Computed values

Calculations on La3Pt2Zn2Si4 (Immm) with r2SCAN yield an imaginary dielectric function ε_2 (interband only) at 3 eV of 14 and an imaginary dielectric function ε_2 (interband only) at 5 eV of 8.4.
Calculations on antimony at the tin position in SnGeS₃ (P2₁/c, #14) with HSE06 (remark: further charges may be stable) yield an ε(3−/+) − E_v of 1.46 eV and an E_c − ε(3−/+) of 0.71 eV.